First-principles data

We ran r2SCAN+rVV10 on K12(AsO5)(AsO4)3 (space group P1) and found that its volume of the conventional unit cell (Z = 1) is 571.2 Å³ and its volume per atom is 17.31 Å³.
When hexagonal CsMgSb (space group #194) is calculated with r2SCAN meta-GGA, the volume of the unit cell is 247.3 Å³ and the number of formula units Z is 2.
We ran MACE-MPA-0 (machine-learned potential) on tetragonal CrFe2Co2Ni7 (space group #115) and found that its unit cell volume is 134.2 Å³ and its number of atoms in the cell is 12.
When monoclinic MgInF5 (space group #15) is calculated with HSE06 hybrid DFT, the volume of the conventional unit cell is 369.8 Å³ and the number of atoms in the cell is 28.
We ran r2SCAN+rVV10 on rhombohedral TlVCl6 (space group #148) and found that its unit-cell volume (hexagonal axes, Z = 3) is 576.0 Å³.
We ran PET-MAD-S 1.6 (machine-learned potential) on trigonal Ti2NbRu6Al3 (space group #164) and found that its cell volume V (12 atoms) is 169.3 Å³.
When tetragonal BaCaTa2O6 (space group #123) is calculated with r2SCAN meta-GGA, the cell volume V is 132.5 Å³ and the number of atoms in the cell is 10.
When rhombohedral PdAu2 (space group #166) is calculated with r2SCAN meta-GGA, the cell volume V (hexagonal axes) is 299.6 Å³ and the number of formula units Z is 6.
When tetragonal Cu5Zn4Al (space group #83) is calculated with r2SCAN meta-GGA, the unit-cell volume is 125.2 Å³, the number of formula units Z is 1 and the volume per atom is 12.52 Å³.
When langasite-type Ba3Zn3(TeO6)(PO4)2 is calculated with r2SCAN meta-GGA, the unit cell volume (Z = 1) is 330.1 Å³ and the volume per atom is 14.35 Å³.
When Ta2O5 (space group Pbam) is calculated with SevenNet-0+D3(BJ) (machine-learned potential) (remark: doubtful: it relaxed to a cell whose proportions differ from the given one's by over 8%), the unit cell volume (Z = 2) is 233.4 Å³.
When monoclinic MgCu2SnSSe3 (space group #8) is calculated with BEEF-vdW, the unit-cell volume is 390.0 Å³ and the number of atoms in the cell is 16.